| Crystal | Symmetry | Functional | B_0 [GPa] |
|---|---|---|---|
| BaSrCu2S2F2 | P4mm | r2SCAN meta-GGA | 71 |
| Ra4BiP3H4 | R3m | DFT (PBEsol) | 29 |
| AgB3O5 | Pna2_1 | r2SCAN meta-GGA | 131 |
| Pt5P5HS5Cl2 | Cc | r2SCAN meta-GGA | 39 |
| Ca2CuSb | Fm-3m | r2SCAN+rVV10 | 46 |
| Ni2Pt3O8 | C2/m | r2SCAN+U | 149 |
| Fe2Co7Si3 | Immm | DFT (PBEsol) | 228 |
| Co4InSb12 | Im-3 | r2SCAN meta-GGA | 90 |
| olivine-type Mn2GeSe4 | - | r2SCAN meta-GGA | 51 |
| Ce2Te4O11 | C2/c | r2SCAN+U | 50 |
| SrZn2Al4 | Cmmm | r2SCAN meta-GGA | 66 |
| RhPdIn2 | Fm-3m | r2SCAN meta-GGA | 152 |